tetragonal intermetallic LaZrCo<sub>2</sub> (P4/mmm, No. 123) by PBEsol+DMFT -> Sommerfeld coefficient γ 16.196 mJ/(mol K²)
NbNi (P4/mmm) by PBEsol+DMFT -> Sommerfeld coefficient γ 5.448 mJ/(mol K²)
tetragonal intermetallic Ti<sub>2</sub>Pt<sub>2</sub>In (P4/mbm, No. 127) by PBEsol+DMFT -> Sommerfeld coefficient γ 10.965 mJ/(mol K²)
trigonal manganese gallium silicide (Mn<sub>2</sub>Ga<sub>2</sub>Si) (P-3m1, No. 164), -2% biaxial strain in the (0001) plane by PBEsol+DMFT -> Sommerfeld coefficient γ 52.05 mJ/(mol K²)
tetragonal intermetallic RuIn<sub>2</sub> (P4/mmm, No. 123) by PBEsol+DMFT -> Sommerfeld coefficient γ 3.471 mJ/(mol K²)
cubic ruthenium germanide (Ru<sub>3</sub>Ge) (Fm-3m, No. 225) by PBEsol+DMFT -> Sommerfeld coefficient γ 31.268 mJ/(mol K²)
Sr2Rh2GeSi (P4mm) by PBEsol+DMFT -> Sommerfeld coefficient γ 6.930 mJ/(mol K²)
trigonal MoW<sub>2</sub>SiC<sub>4</sub> (P3m1, No. 156), P3m1 order with 40% unlike pairs by PBEsol+DMFT -> Sommerfeld coefficient γ 10.464 mJ/(mol K²)
monoclinic intermetallic YCoNi<sub>3</sub>Sn<sub>6</sub> (Cm, No. 8) by PBEsol+DMFT -> Sommerfeld coefficient γ 18.98 mJ/(mol K²)
MgNi5AsP (C2/c) by PBEsol+DMFT -> Sommerfeld coefficient γ 18.352 mJ/(mol K²)
hexagonal intermetallic Ti<sub>2</sub>PtPdGa<sub>2</sub> (P-6m2, No. 187) by PBEsol+DMFT -> Sommerfeld coefficient γ 11.166 mJ/(mol K²)
tetragonal chromium cobalt nickel sulfide (Cr<sub>2</sub>Co<sub>5</sub>NiS<sub>8</sub>) (I-4m2, No. 119) by PBEsol+DMFT -> Sommerfeld coefficient γ 56.32 mJ/(mol K²)
monoclinic VW<sub>2</sub>S<sub>3</sub>Se<sub>3</sub> (Cm, No. 8), +1.5% biaxial strain in the (100) plane by PBEsol+DMFT -> Sommerfeld coefficient γ 12.591 mJ/(mol K²)
cubic intermetallic Co<sub>3</sub>IrAl<sub>4</sub> (Im-3m, No. 229) by PBEsol+DMFT -> Sommerfeld coefficient γ 12.200 mJ/(mol K²)
rhombohedral intermetallic PtRu (R-3m, No. 166) by PBEsol+DMFT -> Sommerfeld coefficient γ 8.764 mJ/(mol K²)
cubic intermetallic Cr<sub>2</sub>Rh (Fd-3m, No. 227) by PBEsol+DMFT -> Sommerfeld coefficient γ 4.956 mJ/(mol K²)
monoclinic Ti<sub>2</sub>ZrHfSe<sub>2</sub>Te<sub>6</sub> (Pm, No. 6) by PBEsol+DMFT -> Sommerfeld coefficient γ 9.60 mJ/(mol K²)
rhombohedral vanadium manganese silicide (V<sub>3</sub>Mn<sub>4</sub>Si) (R-3m, No. 166) by PBEsol+DMFT -> Sommerfeld coefficient γ 28.272 mJ/(mol K²)
orthorhombic intermetallic Co<sub>3</sub>PtCu<sub>5</sub> (Fmm2, No. 42) by PBEsol+DMFT -> Sommerfeld coefficient γ 123.93 mJ/(mol K²)
tetragonal scandium ruthenium cobalt carbide (ScRuCo<sub>2</sub>C) (P4/mmm, No. 123), +2% biaxial strain in the (001) plane by PBEsol+DMFT -> Sommerfeld coefficient γ 17.955 mJ/(mol K²)
hexagonal lutetium nickel aluminum germanide (Lu<sub>3</sub>NiAl<sub>3</sub>Ge<sub>2</sub>) (P-62m, No. 189) by PBEsol+DMFT -> Sommerfeld coefficient γ 7.848 mJ/(mol K²)
orthorhombic intermetallic WCo (Pmma, No. 51) by PBEsol+DMFT -> Sommerfeld coefficient γ 4.956 mJ/(mol K²)
tetragonal nickel gallium antimonide (Ni<sub>5</sub>Ga<sub>2</sub>Sb) (I4/mmm, No. 139), (100)-oriented surface, 3.7 Å film by PBEsol+DMFT -> Sommerfeld coefficient γ 13.480 mJ/(mol K²)
orthorhombic CoFeCaSiP (Imm2, No. 44) by PBEsol+DMFT -> Sommerfeld coefficient γ 5.710 mJ/(mol K²)
ZrVAl2 (P4/mmm) by PBEsol+DMFT -> Sommerfeld coefficient γ 6.956 mJ/(mol K²)
rhombohedral intermetallic Pt<sub>2</sub>NiCuAl<sub>2</sub> (R3m, No. 160) by PBEsol+DMFT -> Sommerfeld coefficient γ 10.584 mJ/(mol K²)
tetragonal Fe<sub>2</sub>LaSiP (I4mm, No. 107) by PBEsol+DMFT -> Sommerfeld coefficient γ 9.255 mJ/(mol K²)
tetragonal chromium iridium cobalt silicide (Cr<sub>4</sub>IrCoSi<sub>2</sub>) (P-4m2, No. 115) by PBEsol+DMFT -> Sommerfeld coefficient γ 61.384 mJ/(mol K²)
CoNi (P-6m2), (11-20) surface, 6.1 Å film by PBEsol+DMFT -> Sommerfeld coefficient γ 58.60 mJ/(mol K²)
hexagonal intermetallic Ag<sub>2</sub>CoSn (P6<sub>3</sub>/mmc, No. 194), on the lattice of Mg2CoSn by PBEsol+DMFT -> Sommerfeld coefficient γ 18.644 mJ/(mol K²)
TiB (Cmcm) by PBEsol+DMFT -> Sommerfeld coefficient γ 2.690 mJ/(mol K²) [measured: TiB (Pnma): Sommerfeld coefficient 2.96 mJ/(mol K²)]
tetragonal barium rhodium cobalt antimonide (BaRhCoSb<sub>2</sub>) (I-4m2, No. 119) by PBEsol+DMFT -> Sommerfeld coefficient γ 30.765 mJ/(mol K²)